Computed values

When Ag2ZnSiSe3S (Cm) is calculated with AMSET without the carriers' screening of phonons (r2SCAN's bands fitted to HSE06's, with spin-orbit coupling), the mobility of electrons at 900 K by AMSET is 66 cm²/(V s), the peak power factor with electrons at 900 K by AMSET is 5.4 μW/(cm K²), the Seebeck coefficient with 10¹⁹ electrons per cm³ at 900 K by AMSET is -227 μV/K, the peak figure of merit with electrons at 900 K for an assumed lattice is 0.37, the mobility of electrons at 900 K by AMSET along the second-best axis is 67 cm²/(V s) and the rate at which polar phonons scatter electrons in the pure crystal at 900 K is 121.9 per ps.
We ran AMSET without the carriers' screening of phonons (r2SCAN's bands fitted to HSE06's, with spin-orbit coupling) on Mg3CdTe4 (P-43m) and found that its mobility of electrons at 900 K by AMSET is 51 cm²/(V s), its peak power factor with electrons at 900 K by AMSET is 5.1 μW/(cm K²), its Seebeck coefficient with 10¹⁹ electrons per cm³ at 900 K by AMSET is -240 μV/K, its peak figure of merit with electrons at 900 K for an assumed lattice is 0.33, its mobility of electrons at 900 K by AMSET along the second-best axis is 51 cm²/(V s) and its rate at which polar phonons scatter electrons in the pure crystal at 900 K is 153.4 per ps.
We ran AMSET without the carriers' screening of phonons (r2SCAN's bands fitted to HSE06's, with spin-orbit coupling) on ZnBeGe2N4 (Pc) (temperature: 900, bands: hse06, carriers: electrons, doping: 19) and found that its mobility of electrons at 900 K by AMSET is 44 cm²/(V s), its mobility of electrons at 900 K by AMSET along the second-best axis is 42 cm²/(V s), its share of polar phonons in the pure crystal's scattering of electrons at 900 K is 97 %, its rate at which polar phonons scatter electrons in the pure crystal at 900 K is 123.8 per ps, its mobility with 10¹⁹ electrons per cm³ at 900 K by AMSET is 33 cm²/(V s) and its conductivity with 10¹⁹ electrons per cm³ at 900 K by AMSET is 53 S/cm.